r2SCAN gives the 99Ru Mössbauer spectrum of Ta4Ru (I4/m) an isomer shift at Ru nuclei with respect to a metallic Ru absorber of 0.00 mm/s, a Ru quadrupole coupling constant of 0.44 mm/s, an electric field gradient Vzz at Ru of 5.69 ×10²¹ V/m² and a ruthenium electric field gradient (EFG) asymmetry parameter of 0.00.

r2SCAN+rVV10 predicts that the 99Ru Mössbauer spectrum of C16H21ClNRu (P-1) has an isomer shift at Ru nuclei with respect to a metallic Ru absorber of -0.62 mm/s, a Ru quadrupole coupling constant of -1.01 mm/s, an electric field gradient Vzz at Ru of -13.0 ×10²¹ V/m² and a ruthenium electric field gradient (EFG) asymmetry parameter of 0.93.

r2SCAN gives the 99Ru Mössbauer spectrum of RuGa6 (Cmcm) an isomer shift at Ru nuclei with respect to a metallic Ru absorber of -0.54 mm/s, a Ru quadrupole coupling constant of -0.16 mm/s, an electric field gradient Vzz at Ru of -2.09 ×10²¹ V/m² and a ruthenium electric field gradient (EFG) asymmetry parameter of 0.39.

r2SCAN predicts that the 99Ru nuclear gamma resonance (NGR) spectrum of hexagonal PRuV (P-62m) has an isomer shift at Ru nuclei with respect to a metallic Ru absorber of -0.28 mm/s.

r2SCAN gives the 99Ru nuclear gamma resonance (NGR) spectrum of tetragonal Mn2Rh9Ru (P4/mmm) an isomer shift at Ru nuclei with respect to a metallic Ru absorber of -0.07 mm/s and a Ru quadrupole coupling constant of 0.02 mm/s.

r2SCAN predicts that the 99Ru Mössbauer spectrum of Sc2Ru (I4/mmm) has an isomer shift at Ru nuclei with respect to a metallic Ru absorber of 0.00 mm/s, a Ru quadrupole coupling constant of 0.38 mm/s, an electric field gradient Vzz at Ru of 4.96 ×10²¹ V/m² and a ruthenium electric field gradient (EFG) asymmetry parameter of 0.00.

r2SCAN predicts that the 99Ru Mössbauer spectrum of MnCoRuSb (F-43m) has an isomer shift at Ru nuclei with respect to a metallic Ru absorber of -0.50 mm/s and a Ru quadrupole coupling constant of 0.00 mm/s.

r2SCAN predicts that the 99Ru nuclear gamma resonance (NGR) spectrum of monoclinic NiRuTe4 (P21/c) has an isomer shift at Ru nuclei with respect to a metallic Ru absorber of -0.61 mm/s, a Ru quadrupole coupling constant of -0.36 mm/s, an electric field gradient Vzz at Ru of -4.68 ×10²¹ V/m² and a ruthenium electric field gradient (EFG) asymmetry parameter of 0.20.

r2SCAN gives the 99Ru nuclear gamma resonance (NGR) spectrum of hexagonal Mg3RuY10 (P63/mmc) an isomer shift at Ru nuclei with respect to a metallic Ru absorber of 0.30 mm/s.

r2SCAN predicts that the 99Ru nuclear gamma resonance (NGR) spectrum of tetragonal Hf3Ru2Ti (P4/mmm) has an isomer shift at Ru nuclei with respect to a metallic Ru absorber of -0.08 mm/s, a Ru quadrupole coupling constant of -0.20 mm/s, an electric field gradient Vzz at Ru of -2.53 ×10²¹ V/m² and a ruthenium electric field gradient (EFG) asymmetry parameter of 0.00.

r2SCAN gives the 99Ru Mössbauer spectrum of Ta3FeRu2 (Cmmm) an isomer shift at Ru nuclei with respect to a metallic Ru absorber of 0.08 mm/s, a Ru quadrupole coupling constant of 0.15 mm/s, an electric field gradient Vzz at Ru of 1.90 ×10²¹ V/m² and a ruthenium electric field gradient (EFG) asymmetry parameter of 0.45.

r2SCAN gives the 99Ru nuclear gamma resonance (NGR) spectrum of trigonal AlBaO6Ru (P312) an isomer shift at Ru nuclei with respect to a metallic Ru absorber of 0.55 mm/s, a Ru quadrupole coupling constant of -1.62 mm/s, an electric field gradient Vzz at Ru of -20.9 ×10²¹ V/m² and a ruthenium electric field gradient (EFG) asymmetry parameter of 0.03.

r2SCAN+rVV10 predicts that the 99Ru nuclear gamma resonance (NGR) spectrum of tetragonal AuBa2NRu (P4/mmm) has an isomer shift at Ru nuclei with respect to a metallic Ru absorber of 0.09 mm/s, a Ru quadrupole coupling constant of -1.82 mm/s, an electric field gradient Vzz at Ru of -23.5 ×10²¹ V/m² and a ruthenium electric field gradient (EFG) asymmetry parameter of 0.00.

r2SCAN predicts that the 99Ru nuclear gamma resonance (NGR) spectrum of rhombohedral CsCuO8Ru2 (R-3) has an isomer shift at Ru nuclei with respect to a metallic Ru absorber of 0.60 mm/s, a Ru quadrupole coupling constant of 0.43 mm/s, an electric field gradient Vzz at Ru of 5.50 ×10²¹ V/m² and a ruthenium electric field gradient (EFG) asymmetry parameter of 0.00.

r2SCAN gives the 99Ru nuclear gamma resonance (NGR) spectrum of tetragonal CrRu2V5 (I4/mmm) an isomer shift at Ru nuclei with respect to a metallic Ru absorber of 0.13 mm/s, a Ru quadrupole coupling constant of -0.21 mm/s, an electric field gradient Vzz at Ru of -2.74 ×10²¹ V/m² and a ruthenium electric field gradient (EFG) asymmetry parameter of 0.00.

r2SCAN predicts that the 99Ru nuclear gamma resonance (NGR) spectrum of triclinic ORuZr6 (P-1) has an isomer shift at Ru nuclei with respect to a metallic Ru absorber of 0.10 mm/s, a Ru quadrupole coupling constant of 0.86 mm/s, an electric field gradient Vzz at Ru of 11.1 ×10²¹ V/m² and a ruthenium electric field gradient (EFG) asymmetry parameter of 0.20.

r2SCAN predicts that the 99Ru Mössbauer spectrum of Hf2RuPdSb2 (I-42d) has an isomer shift at Ru nuclei with respect to a metallic Ru absorber of -0.32 mm/s, a Ru quadrupole coupling constant of 0.03 mm/s, an electric field gradient Vzz at Ru of 0.43 ×10²¹ V/m² and a ruthenium electric field gradient (EFG) asymmetry parameter of 0.00.

r2SCAN gives the 99Ru nuclear gamma resonance (NGR) spectrum of trigonal HgO6Ru2 (P-31m) an isomer shift at Ru nuclei with respect to a metallic Ru absorber of 0.03 mm/s, a Ru quadrupole coupling constant of 0.27 mm/s, an electric field gradient Vzz at Ru of 3.47 ×10²¹ V/m² and a ruthenium electric field gradient (EFG) asymmetry parameter of 0.59.

r2SCAN gives the 99Ru nuclear gamma resonance (NGR) spectrum of tetragonal Au3RuSc4 (P4/mmm) an isomer shift at Ru nuclei with respect to a metallic Ru absorber of -0.12 mm/s, a Ru quadrupole coupling constant of 0.39 mm/s, an electric field gradient Vzz at Ru of 5.04 ×10²¹ V/m² and a ruthenium electric field gradient (EFG) asymmetry parameter of 0.00.

r2SCAN gives the 99Ru nuclear gamma resonance (NGR) spectrum of tetragonal FORu (P42/m) an isomer shift at Ru nuclei with respect to a metallic Ru absorber of -0.69 mm/s, a Ru quadrupole coupling constant of -0.70 mm/s, an electric field gradient Vzz at Ru of -9.03 ×10²¹ V/m² and a ruthenium electric field gradient (EFG) asymmetry parameter of 0.31.